According to r²SCAN+U, Br6MnTa (space group P-31m, trigonal) (remark: the magnetic order is undecided) has a total magnetic moment per formula unit of 4.0 μB.

According to SOGGA, InMn2Pt (space group F-43m, cubic) has a total magnetic moment per formula unit of 0.37 μB.

At the r2SCAN level, AcBiPt (space group F-43m, cubic) shows a total magnetic moment per formula unit of 0.00 μB.

According to r2SCAN, Ba8Sr7Ca8EuMo8O48 (space group P1) (remark: the magnetic order is undecided) has a total magnetic moment per formula unit of 6.98 μB.

According to r2SCAN, CsVWO6 (space group Ima2) has a total magnetic moment per formula unit of 0.00 μB.

According to PBEsol, BiHf (space group P4/nmm, tetragonal) has a total magnetic moment per formula unit of 0.00 μB.

According to r2SCAN, Ga4Ir4Sr3 (space group I-43m, cubic) has a total magnetic moment per formula unit of 0.00 μB.

According to r2SCAN, V12Sn3P (space group Pmmm) has a total magnetic moment per formula unit of 0.00 μB.

According to PBEsol, NaSSeTi (space group Pmm2, orthorhombic) (remark: another spin order may be lower) has a total magnetic moment per formula unit of 0.93 μB.

At the r²SCAN-L level, Co4Ni3Ag (space group P-4m2) (remark: another spin order may be lower) shows a total magnetic moment per formula unit of 8.53 μB.

At the r2SCAN level, MgZn2-type Au2K shows a total magnetic moment per formula unit of 0.00 μB.

At the r2SCAN level, YPd3Be2 (space group P6/mmm) shows a total magnetic moment per formula unit of 0.00 μB.

At the r²SCAN+rVV10 level, NiP (space group P63/mmc) shows a total magnetic moment per formula unit of 0.00 μB.

At the r2SCAN level, AlCr3Se8Zn2 (space group R-3m, rhombohedral) shows a total magnetic moment per formula unit of 0.00 μB.

According to r2SCAN, Nb7Ge3 (space group P21/m) has a total magnetic moment per formula unit of 0.00 μB.

According to r2SCAN, AgNi3Zr8 (space group P4/mmm, tetragonal) has a total magnetic moment per formula unit of 0.00 μB.

According to PBE0, AgF6LuPb (space group P-6, hexagonal) has a total magnetic moment per formula unit of 0.00 μB.

According to r2SCAN, CCoMn2Zn (space group P4/mmm, tetragonal) has a total magnetic moment per formula unit of 7.84 μB.

At the r2SCAN level, AlLa2MgO6 (space group R-3, rhombohedral) shows a total magnetic moment per formula unit of 1.0 μB.

According to HSE06, Cd2Li2O9W2 (space group P-3c1, trigonal) has a total magnetic moment per formula unit of 0.00 μB.

At the r2SCAN level, LiN2Ta (space group I41/amd, tetragonal) shows a total magnetic moment per formula unit of 0.00 μB.

According to r2SCAN, HfO5Sr2Zn (space group Ima2, orthorhombic) has a total magnetic moment per formula unit of 0.00 μB.

At the r2SCAN level, BiF5Tl2 (space group Cmcm, orthorhombic) shows a total magnetic moment per formula unit of 0.00 μB.

At the r2SCAN level, BNi2 (space group Pnma, orthorhombic) shows a total magnetic moment per formula unit of 0.00 μB.

According to r²SCANh, In5Lu6MnO18 (space group Cm, monoclinic) (remark: the magnetic order is undecided) has a total magnetic moment per formula unit of 4.00 μB.

According to r²SCAN+rVV10, Ba2BeBiN (space group P21/m, monoclinic) has a total magnetic moment per formula unit of 0.00 μB.

At the r²SCAN+rVV10 level, F8GeIr (space group P3121, trigonal) (remark: the magnetic order is undecided) shows a total magnetic moment per formula unit of 0.33 μB.

At the r2SCAN level, MgN3Re (space group Cc, monoclinic) shows a total magnetic moment per formula unit of 0.00 μB.

At the LDA level, Co2Ni3Pt (space group P3m1, trigonal) (remark: another spin order may be lower) shows a total magnetic moment per formula unit of 5.54 μB.

According to SCAN, Mn3V8W (space group P-4m2, tetragonal) (remark: doubtful; another spin order may be lower) has a total magnetic moment per formula unit of 4.67 μB.

According to r²SCAN+rVV10, AgNpS4Y (space group Imma, orthorhombic) has a total magnetic moment per formula unit of 0.00 μB.

At the r²SCAN+rVV10 level, Hg2Se2Ti (space group P-3m1, trigonal) shows a total magnetic moment per formula unit of 0.00 μB.